## TaRu intermetallic (P4/mmm, No. 123)
r2SCAN results
unit-cell volume (Z = 1): 31.44 Å³

## vanadium manganese cobalt arsenide (VMn2Co3As3) (Imm2, No. 44)
r2SCAN results
unit-cell volume (Z = 2): 252.9 Å³
volume per atom: 14.05 Å³

## Sr2MgBi2 intermetallic (Cmc21, No. 36)
PBEsol results
unit-cell volume: 692.5 Å³
number of formula units Z: 4
volume per atom: 34.62 Å³

## TaC (tantalum(IV) carbide) (P63/mmc, No. 194)
r2SCAN+D3(BJ)-ATM results
unit-cell volume (4 atoms): 51.83 Å³
volume per atom: 12.96 Å³

## TaS3 (tantalum trisulphide) (Cmcm, No. 63)
rVV10 results
unit-cell volume (16 atoms): 303.4 Å³
volume per atom: 18.97 Å³

## LaCuGa2 intermetallic (Cmmm, No. 65)
r2SCAN results
unit-cell volume (16 atoms): 326.2 Å³
volume per atom: 20.39 Å³

## B4 S7 Sr1 (Pmn21, No. 31)
r2SCAN results
unit-cell volume: 387.8 Å³
number of atoms in the cell: 24

## tantalum titanium vanadium silicide (TaTiVSi6) (Fmm2, No. 42)
N12 results
unit-cell volume: 492.9 Å³
number of atoms in the cell: 36

## Mn7(HPO4)4(PO4)2 (P-1)
r2SCAN+U results
unit-cell volume: 453.1 Å³
number of formula units Z: 1
volume per atom: 11.05 Å³

## A15 Zr3Sn
MS-B86bl results
unit-cell volume: 177.8 Å³
number of atoms in the cell: 8
volume per atom: 22.23 Å³

## SrNiSn2 intermetallic (P21/m, No. 11)
PBEsol results
unit-cell volume: 189.7 Å³
number of atoms in the cell: 8

## hafnium zirconium nitride (HfZr2N3) (P-3m1, No. 164)
CHGNet 0.3.0 (machine-learned potential) results
unit-cell volume: 72.43 Å³
number of formula units Z: 1

## Ge4 Si5 Sn1 (I-4, No. 82)
HSE06 results
unit-cell volume (20 atoms): 446.2 Å³

## Bi2 I4 O13 (P212121, No. 19)
r2SCAN+D3 results
unit-cell volume (Z = 4): 1183 Å³

## indium gallium nitride (In2GaN3) (P-3m1, No. 164)
PBEsol results
unit-cell volume: 68.72 Å³
number of formula units Z: 1
volume per atom: 11.45 Å³

## Ti7Mn8Ga intermetallic (P4mm, No. 99)
r2SCAN results
unit-cell volume: 224.6 Å³
number of atoms in the cell: 16
volume per atom: 14.04 Å³

## Co2Cu4AgAl intermetallic (Pmm2, No. 25)
EAM (force field) results
unit-cell volume (Z = 1): 104.8 Å³

## sodium indium sulfide (Na3InS3) (C2/c, No. 15)
r2SCAN+rVV10 results
unit-cell volume (Z = 8): 1376 Å³
volume per atom: 24.58 Å³

## radium hafnium nitride (RaHfN2) (Pna21, No. 33)
r2SCANh results
unit-cell volume (16 atoms): 329.9 Å³

## bismuth magnesium oxide (Bi2MgO5) (Pbca, No. 61)
r2SCAN+rVV10 results
unit-cell volume (Z = 8): 866.6 Å³
volume per atom: 13.54 Å³

## BSe (boron monoselenide) (R3m, No. 160)
rev-vdW-DF2 results
unit-cell volume (hexagonal axes, Z = 6): 194.7 Å³
volume per atom: 16.22 Å³

## Ti2Mo intermetallic (Fmmm, No. 69)
r2SCAN results
unit-cell volume: 197.3 Å³
number of atoms in the cell: 12

## barium lead oxide (Ba4PbO5) (I4, No. 79)
r2SCAN results
unit-cell volume (Z = 2): 412.7 Å³

## CaAlO(BO3) (Pnma)
r2SCAN results
unit-cell volume: 285.9 Å³
number of atoms in the cell: 28

## cesium manganese nickel fluoride (Cs3Mn2NiF9) (R-3m, No. 166)
PBE+U results
unit-cell volume (hexagonal axes): 824.8 Å³
number of formula units Z: 3

## gallium titanium nitride (GaTi8N4) (I4/m, No. 87)
r2SCAN results
unit-cell volume (Z = 2): 324.7 Å³

## scandium indium gallium nitride (Sc3In2GaN6) (P3m1, No. 156)
LDA results
unit-cell volume: 164.4 Å³
number of atoms in the cell: 12

## zirconium niobium carbide (Zr2Nb2C3) (C2/m, No. 12)
r2SCAN results
unit-cell volume: 193.2 Å³
number of formula units Z: 2

## Al3 As3 Ga2 P2 (Imm2, No. 44)
PBE results
unit-cell volume: 449.3 Å³
number of formula units Z: 2
volume per atom: 22.47 Å³

## zirconium tungsten nitride (ZrW3N6) (P63/mcm, No. 193)
r2SCAN results
unit-cell volume (20 atoms): 238.0 Å³

## Cd1 Pb4 S1 Se1 Te3 (Cm, No. 8)
r2SCAN results
unit-cell volume (Z = 2): 616.3 Å³

## Ti2S3 (dititanium trisulfide) (C2/m, No. 12)
r2SCAN results
unit-cell volume (Z = 4): 348.6 Å³